## C15 HfW2
DFT (r2SCAN) results
reflectivity at 450 nm: 63 %
reflectivity at 550 nm: 58 %
reflectivity at 633 nm: 59 %
reflectivity at 650 nm: 59 %